Compound; Space group; measured; Method; Remark; B/G; Longitudinal elastic wave velocity (vl) [km/s]; Transverse sound velocity [km/s]; vm [km/s]; ΘD [K]; Lower limit of lattice thermal conductivity [W/(m K)]
arsenolite (arsenic(III) oxide); Fd-3m, no. 227; As4O6 (phase not stated): Debye temperature 140 K (calorimetric, Debye fit near T = 0.3 theta); r²SCAN+rVV10; -; 1.29; 2.71; 1.67; 1.85; 217; 0.52
intermetallic FePd5; R32, no. 155; -; DFT (r2SCAN); metallic, and in good metals electrons carry most of the heat; 3.51; 4.79; 2.18; 2.46; 299; 0.85
intermetallic Sc6MgSn; P4/mmm, no. 123; -; DFT (r2SCAN); metallic, and in good metals electrons carry most of the heat; 1.56; 5.55; 3.26; 3.61; 375; 0.82
CuTiPSe5; P-1; -; r²SCAN+rVV10; -; 1.89; 2.95; 1.64; 1.83; 189; 0.42
intermetallic Hf4RuIr3; I4/mmm, no. 139; -; DFT (r2SCAN); metallic, and in good metals electrons carry most of the heat; 2.99; 4.13; 1.99; 2.24; 257; 0.67
grandidierite MgAl3SiO9B; -; -; DFT (r2SCAN); -; 1.75; 9.63; 5.48; 6.09; 819; 2.3
intermetallic Sr2Bi3; Immm, no. 71; -; r²SCAN+rVV10; metallic, and in good metals electrons carry most of the heat; 2.03; 2.93; 1.60; 1.78; 162; 0.32
C26H8F2N4S4; P-1, no. 2; -; r²SCAN+rVV10; -; 1.63; 4.06; 2.36; 2.62; 344; 0.95
intermetallic Cu7Ag; C2/m, no. 12; -; DFT (r2SCAN); metallic, and in good metals electrons carry most of the heat; 2.94; 4.85; 2.34; 2.64; 341; 1.0
TiTaSb; I4/mmm; -; DFT (r2SCAN); metallic, and in good metals electrons carry most of the heat; 2.72; 4.24; 2.10; 2.36; 261; 0.65
berlinite (aluminum orthophosphate); P3_121, no. 152; longitudinal speed of sound 5.29 km/s (α-quartz type, 298 K, Hill average from single-crystal constants, ultrasonic pulse), transverse speed of sound 3.55 km/s (α-quartz type, 298 K, Hill average from single-crystal constants, ultrasonic pulse), Debye temperature 492.5 K (α-quartz type, 298 K, from elastic constants, ultrasonic pulse); DFT (r2SCAN); -; 0.99; 5.45; 3.57; 3.92; 496; 1.3
Mg8RuZn2; C2/m; -; DFT (r2SCAN); metallic, and in good metals electrons carry most of the heat; 1.95; 4.89; 2.69; 3.00; 334; 0.80
C9H18N2O4; P2_1, no. 4; -; r²SCAN+rVV10; -; 2.42; 3.66; 1.89; 2.11; 307; 0.99
intermetallic La6RhIr2Pd; R3, no. 146; -; DFT (r2SCAN); metallic, and in good metals electrons carry most of the heat; 2.65; 3.00; 1.50; 1.69; 161; 0.34
Cr2MnRu; P4mm; -; DFT (r2SCAN); metallic, and in good metals electrons carry most of the heat; 1.47; 5.66; 3.38; 3.74; 469; 1.2
Cs3KAg2Sb2 (cesium potassium silver antimonide); Pm, no. 6; -; r²SCAN+rVV10; -; 2.57; 2.38; 1.21; 1.35; 119; 0.23
Co7Se8 (cobalt selenide); P3_121, no. 152; -; DFT (r2SCAN); metallic, and in good metals electrons carry most of the heat; 2.19; 4.45; 2.37; 2.65; 313; 0.81
PbFCl-type calcium hydride bromide; -; -; r²SCAN+rVV10; -; 1.38; 4.09; 2.48; 2.74; 305; 0.70
intermetallic MgHf2Ag; P4mm, no. 99; -; DFT (r2SCAN); metallic, and in good metals electrons carry most of the heat; 1.67; 3.98; 2.30; 2.55; 277; 0.64
BiLa4SbS2; P2/m, no. 10; -; r²SCAN+rVV10; metallic, and in good metals electrons carry most of the heat; 1.82; 4.24; 2.39; 2.66; 254; 0.52
strontium amide; P2_1/c, no. 14; -; DFT (r2SCAN); -; 2.88; 3.96; 1.93; 2.17; 285; 0.85
KEr2Cu3Se5 (potassium erbium copper selenide); Cmcm, no. 63; -; DFT (r2SCAN); -; 1.65; 3.79; 2.19; 2.43; 257; 0.57
YBi2WO8; Cmmm; -; DFT (r2SCAN); metallic, and in good metals electrons carry most of the heat; 2.70; 5.24; 2.61; 2.93; 357; 0.98
NiPtSe4 (nickel platinum selenide); P2/m, no. 10; -; r²SCAN+rVV10; metallic, and in good metals electrons carry most of the heat; 1.88; 3.45; 1.92; 2.14; 237; 0.56
calcium pyrovanadate; P-1, no. 2; -; DFT (r2SCAN); -; 1.81; 6.24; 3.52; 3.91; 493; 1.3
ScYTeS; R3m, no. 160; -; DFT (r2SCAN); metallic, and in good metals electrons carry most of the heat; 1.61; 5.30; 3.09; 3.43; 358; 0.79
Au7P10I; P-31m, no. 162; -; DFT (r2SCAN); -; 2.27; 4.28; 2.25; 2.52; 272; 0.64
monoclinic zinc tungstate; -; -; DFT (r2SCAN); -; 2.90; 5.44; 2.64; 2.97; 398; 1.2
V5Ge2Si; I4/mcm, no. 140; -; DFT (r2SCAN); metallic, and in good metals electrons carry most of the heat; 1.28; 6.87; 4.25; 4.69; 587; 1.5
Ba2MnO6H6; P2_1/c, no. 14; -; r²SCAN+U; -; 2.18; 4.06; 2.16; 2.42; 324; 0.94
CaSbAsO6; P-31c, no. 163; -; DFT (r2SCAN); -; 1.89; 6.45; 3.59; 4.00; 514; 1.4
RbUB2O6; R-3, no. 148; -; r²SCAN+U; -; 1.90; 3.85; 2.14; 2.39; 289; 0.75